At the r2SCAN level, Y$_{3}$GeO$_{7}$ [C222$_{1}$] shows a cell volume (Z = 4) of 554.4 Å³ and a volume per atom of 12.60 Å³. According to Stillinger-Weber (force field), Cd2SeTe [P3m1] has a cell volume of 122.9 Å³ and a number of atoms in the cell of 4. At the r2SCAN level, CsSeF$_{6}$ [R$\bar{3}$m] shows a cell volume (hexagonal axes) of 437.8 Å³ and a number of atoms in the cell of 24. According to rigid-ion Morse (force field), GeSi2O6 [C2] has a cell volume of 247.4 Å³ and a number of formula units Z of 2. According to r²SCAN+rVV10, RbSnS$_{3}$ [P$\bar{1}$] has a cell volume (10 atoms) of 280.5 Å³. According to PBEsol, RbNaTa$_{2}$O$_{6}$ [Pmm2] has a cell volume of 126.7 Å³ and a number of formula units Z of 1. At the PBEsol level, rock-salt LiBr shows a cell volume (8 atoms) of 158.4 Å³ and a volume per atom of 19.80 Å³. According to PBE+D3(BJ), InAlTe$_{3}$ [Cm] has a cell volume (Z = 2) of 290.3 Å³ and a volume per atom of 29.03 Å³. According to PBEsol+U, Ti6N [Cmmm] has a cell volume of 217.3 Å³ and a number of formula units Z of 2. According to HSE06+D3, Si$_{2}$Se$_{3}$S [P2$_{1}$] has a cell volume of 320.3 Å³ and a number of atoms in the cell of 12. According to r²SCAN+rVV10, Y2CS [R-3m] has a cell volume (hexagonal axes) of 226.8 Å³ and a number of formula units Z of 3. At the LDA level, SnSiO4 [I41md] shows a cell volume (24 atoms) of 238.0 Å³ and a volume per atom of 9.916 Å³. According to PET-MAD-S 1.6 (machine-learned potential), HfZr$_{3}$Pd$_{4}$Cu$_{4}$In$_{4}$ [P$\bar{4}$3m] has a cell volume (16 atoms) of 272.6 Å³ and a volume per atom of 17.04 Å³. According to r2SCAN, KNa7Al8Si8O32 [P1] has a cell volume of 721.8 Å³ and a number of atoms in the cell of 56. According to r2SCAN, Mg$_{2}$GeS$_{4}$ [Fd$\bar{3}$m] has a cell volume (56 atoms) of 1094 Å³. According to WC, rock-salt HfN has a cell volume (8 atoms) of 91.55 Å³ and a volume per atom of 11.44 Å³.